Simulation summary

AgGaGeS4 (I-4), N on S's site by HSE06 => (0/−1) acceptor level above the valence band 1.00 eV, (0/−1) acceptor level below the conduction band 2.07 eV
MgZn3S4 (I-42m), N on S's site by r2SCAN with HSE06 band edges (remark: further charges may be stable) => (0/−1) acceptor level above the valence band 0.77 eV, (0/−1) acceptor level below the conduction band 2.85 eV
Na4CdU3N8 (R-3m), O on N's site, site 18h at 0.15 0.85 0.1 by r2SCAN with HSE06 band edges (remark: further charges may be stable) => (+1/0) donor level above the valence band 1.25 eV, (+1/0) donor level below the conduction band 1.02 eV
LiAlSi2O6 (C2/c), Si on Al's site by DD-RSH-CAM => (+1/−1) transition level above the valence band 7.72 eV, (+1/−1) transition level below the conduction band 2.24 eV
CdGaAsS (R3m, No. 160), arsenic vacancy by DD-RSH-CAM (remark: further charges may be stable) => (+3/+1) transition level above the valence band 0.62 eV, (+3/+1) transition level below the conduction band 1.01 eV, (+1/0) donor level above the valence band 1.19 eV, (+1/0) donor level below the conduction band 0.44 eV, (0/−1) acceptor level above the valence band 1.44 eV, (0/−1) acceptor level below the conduction band 0.19 eV
HfZrO4 (Pc, No. 7), complex formed by a fluorine-on-oxygen substitution and a silicon-on-hafnium substitution, ordered alloy by r2SCAN (remark: some electrons of F_O–Si_Hf(-2) may be the host's own; some electrons of F_O–Si_Hf(-3) may be the host's own) => (−2/−3) triple acceptor level above the valence band 4.58 eV
Cd2ZnSe3 (Imm2, No. 44), interstitial cadmium by HSE06 (remark: further charges may be stable) => (+2/+1) double donor level above the valence band 1.64 eV, (+2/+1) double donor level below the conduction band 0.07 eV, (+1/0) donor level above the valence band 1.69 eV, (+1/0) donor level below the conduction band 0.02 eV
CaZn2As2 (P-3m1, No. 164), antisite arsenic on the zinc sublattice by r2SCAN with HSE06 band edges (remark: further charges may be stable) => (+1/0) donor level above the valence band 1.27 eV, (+1/0) donor level below the conduction band 0.01 eV
Ag2MgSiS4 (I-4, No. 82), lithium-on-magnesium substitution by r2SCAN with HSE06 band edges => (0/−1) acceptor level above the valence band 0.26 eV, (0/−1) acceptor level below the conduction band 2.67 eV
CdZn4Te4Se (Imm2, No. 44), nitrogen-on-selenium substitution by HSE06 => (0/−1) acceptor level above the valence band 0.04 eV, (0/−1) acceptor level below the conduction band 1.98 eV
fibrous red P, germanium substitutional, Wyckoff position 2i (0.29, 0.37, 0.33) by r2SCAN+rVV10 with HSE06 band edges => (+1/0) donor level above the valence band 0.44 eV, (+1/0) donor level below the conduction band 1.90 eV, (0/−1) acceptor level above the valence band 1.10 eV, (0/−1) acceptor level below the conduction band 1.25 eV
Mg3HgO4 (Cmmm, No. 65), interstitial oxygen by HSE06 (remark: further charges may be stable) => (0/−2) transition level above the valence band 2.11 eV, (0/−2) transition level below the conduction band 0.03 eV